{"compound": "HfFe4Co", "space_group": "F-43m", "method": "DFT-r2SCAN", "bulk modulus B [GPa]": 169}
{"compound": "LaYGa", "space_group": "P4/nmm", "method": "DFT-r2SCAN", "volume [Å3/atom]": 30}
{"compound": "C₃₂H₂₈Ag₂F₂N₂O₄", "space_group": "P1̄, #2", "method": "r2SCAN+rVV10", "theoretical min. direct gap [eV]": 2.48}
{"compound": "AuHf₂Rh₅", "space_group": "Pbam, #55", "method": "DFT-r2SCAN", "ρλ along the worst axis [×10⁻¹⁶ Ω m²]": 12.9}
{"compound": "Fe₂GaZn", "space_group": "I4/mmm, #139", "method": "DFT-PBEsol", "near-Fermi-level density of states (DOS, window half-width ≈ 0.4 eV) [states/eV per atom]": 0.649, "highest spin magnetic moment among all atomic sites [μB]": 2.304}
{"compound": "Ir₂PtTi₃", "space_group": "P4/mmm, #123", "system": "(001) in-plane biaxial strain of +2.4%", "method": "DFT-r2SCAN", "volume [Å3/atom]": 15}
{"compound": "Cu₂Gd₂O₂STe", "space_group": "P4mm, #99", "method": "DFT-r2SCAN", "E_form [eV/atom]": -2.1}
{"compound": "gadolinium pyrogermanate (Gd₂Ge₂O₇)", "space_group": "P1, #1", "system": "(101̄) face", "method": "DFT-r2SCAN", "surface energy σ [J/m2]": 1.0}
{"compound": "a-S₅₀Te₄₂Ge₈", "method": "r2SCAN+rVV10", "remark": "a learned potential made the glass; its conductivities tend to be high", "Cahill minimum lattice thermal conductivity at room temperature [W/m-K]": 0.27, "high-temperature k_min from the Cahill model [W/m-K]": 0.27, "speed of sound (longitudinal) [km s⁻¹]": 2.30, "transverse sound speed cT [km s⁻¹]": 1.23}
{"compound": "H₃KNaRb", "space_group": "P2₁/m, #11", "method": "DFT-r2SCAN", "avg. Bader charge (Rb) [e]": 0.77, "avg. Bader charge (K) [e]": 0.78, "avg. Bader charge (Na) [e]": 0.82, "avg. Bader charge (H) [e]": -0.79}
{"compound": "BaAsSe3", "space_group": "P21/c", "method": "r2SCAN+rVV10", "electric field gradient Vzz at Ba [×10²¹ V/m²]": -3.86, "EFG asymmetry parameter η at the Ba site": 0.13, "absolute value of the nuclear quadrupole coupling constant of barium [MHz]": 22.0, "highest Ba NQR frequency [MHz]": 11.0, "electric field gradient Vzz at As [×10²¹ V/m²]": -0.76, "EFG asymmetry parameter η at the As site": 0.89}
{"compound": "MgCu2GeTe4", "space_group": "I-42m", "method": "DFT-r2SCAN", "cell parameter a [Å]": 6.168, "lattice parameter c [Å]": 11.96, "theoretical density [g cm⁻³]": 5.359, "mean NN distance [Å]": 2.611, "shortest bond length from Te to its first coordination sphere [Å]": 2.573, "distance from Te to its farthest first-shell neighbor [Å]": 2.808}
{"compound": "Ca₂Ge₄PdZn₃", "space_group": "P4̄m2, #115", "method": "DFT-r2SCAN", "interband imaginary permittivity ε″ at 3 eV": 16, "interband imaginary permittivity ε″ at 5 eV": 7.8}
{"compound": "CuGe₇O₃₂V₈", "space_group": "Cm, #8", "method": "r2SCAN+U", "E_form [eV/atom]": -2.1}
{"compound": "BaGeSiZn₂", "space_group": "I4mm, #107", "method": "DFT-r2SCAN", "elastic shear modulus [GPa]": 45.3, "Young's modulus of elasticity [GPa]": 110, "Poisson's ratio σ": 0.21, "theoretical density [g cm⁻³]": 5.84, "bulk modulus under hydrostatic loading [GPa]": 63.6, "elastic anisotropy index Aᵁ": 0.20}
{"compound": "MoSi2N4 on PtTe2", "method": "r2SCAN+rVV10 with HSE06 band edges", "conduction band offset (MoSi₂N₄ relative to PtTe₂) [eV]": 0.246}